B4 ZnO, Mn interstitial; DD-RSH-CAM; (+3/+2) thermodynamic transition level above the valence band edge 0.73 eV; (+3/+2) thermodynamic transition level below the conduction band edge 3.19 eV